| Formula | Symmetry | Functional | Remark | Result |
|---|---|---|---|---|
| Ti<sub>6</sub>AgIn | Pm-3 | r²SCAN | - | volume of the conventional unit cell 138.4 Å³; number of atoms in the cell 8 |
| In2Al2NAs3 | Pmm2 | GFN1-xTB (tight binding) | doubtful: it relaxed to a cell whose proportions differ from the given one's by over 8% | volume of the conventional unit cell 162.7 Å³; number of formula units Z 1 |
| platinum | Fm-3m | PET-OMAD-S (machine-learned potential) | - | volume of the conventional unit cell (4 atoms) 59.99 Å³ |
| half-Heusler ZrCoSb | - | r²SCAN | - | volume of the conventional unit cell 223.2 Å³; number of atoms in the cell 12 |